Simulation summary

## Hf3N4 (Fd-3m)
optB88-vdW results
volume of the conventional unit cell: 733.7 Å³
number of formula units Z: 8